Computed values

Calculations on Tl2GeIBr3 (I4mm) with r²SCAN+rVV10 yield a ΔE_hull of 45 meV atom⁻¹, an atomization energy per atom of 2.80 eV atom⁻¹, a D_calc of 5.77 g/cm^3 and a ΔEf with SOC of -0.646 eV atom⁻¹.
With DFT (r2SCAN), we obtain for orthorhombic strontium bismuth oxide Sr2Bi2O5 (Pnma) a ΔE_hull of 0.0 meV atom⁻¹, an atomization energy per atom of 4.61 eV atom⁻¹, a D_calc of 6.55 g/cm^3 and a ΔEf with SOC of -2.054 eV atom⁻¹. In the lab, Sr2Bi2O5 (phase not stated) shows a density of 6.628 g/cm³ (from XRD lattice parameters).
Calculations on KCoZrS3 (P21/m) with DFT (r2SCAN) yield a ΔE_hull of 0.0 meV atom⁻¹, an atomization energy per atom of 4.80 eV atom⁻¹ and a D_calc of 3.53 g/cm^3.
With r²SCAN+rVV10, we obtain for orthorhombic Rb3SBr (Pnma) a ΔE_hull of 34 meV atom⁻¹, an atomization energy per atom of 2.91 eV atom⁻¹ and a D_calc of 3.22 g/cm^3.